First-principles data

Task: estimate the DFT-r2SCAN result for PtS3SeSn in C2/m, #12.
Answer: unit cell volume (24 atoms) 552.0 Å³ and volume per atom 23.00 Å³

Task: estimate the TM result for B2Co2Mg in I4/mmm, #139.
Answer: unit cell volume (10 atoms) 95.22 Å³ and volume per atom 9.522 Å³

Q: What does DFT-r2SCAN give for NaNi2SnTe2 in P63/mmc?
A: The unit cell volume (12 atoms) is 268.9 Å³.

Task: estimate the DFT-r2SCAN result for Ba2HfN5Re in P4/nmm, #129.
Answer: unit cell volume 318.1 Å³ and number of formula units Z 2

Q: What does DFT-PBEsol give for GaScO3 in R3c?
A: The unit cell volume (hexagonal axes, Z = 6) is 318.6 Å³.

Task: estimate the DFT-r2SCAN result for Co3FeSi4 in R3, #146.
Answer: unit cell volume (hexagonal axes, Z = 3) 256.3 Å³

Task: estimate the DFT-r2SCAN result for AlFeTi in Imma, #74.
Answer: unit cell volume (Z = 4) 172.4 Å³ and volume per atom 14.37 Å³

Task: estimate the DFT-PBEsol result for alpha-Li2IrO3 in C2/m.
Answer: unit cell volume 213.9 Å³ and number of atoms in the cell 24